DFT results

Formula	Space group	Theory	Remark	Result
orthorhombic Al₄Y₃	Immm, no. 71	PBEsol	the magnetic order is undecided	magnetic moment 0.65 μB/formula unit
cubic Co₄CuNb	F4̄3m, no. 216	HSEsol	-	magnetic moment 6.37 μB/formula unit
YSi2	P42/mmc	r²SCAN	-	net magnetic moment per formula unit 0.00 μB
orthorhombic MgRbHF₂	Pmma, no. 51	r2SCAN+rVV10	-	net moment 0.00 μB/formula unit
monoclinic IrSiO₄	P2₁, no. 4	r²SCAN	the magnetic order is undecided	magnetic moment 0.05 μB per formula unit
cubic FeMnSr₂O₆	Fm3̄m, no. 225	r²SCAN	-	magnetic moment 7.0 μB/formula unit
rhombohedral Ta₃CsO₈	R3̄c, no. 167	HSE06	-	magnetic moment 0.00 μB per formula unit
tetragonal Mn₄YGe₆	I4̄2m, no. 121	r²SCAN	-	total spin moment per formula unit 0.00 μB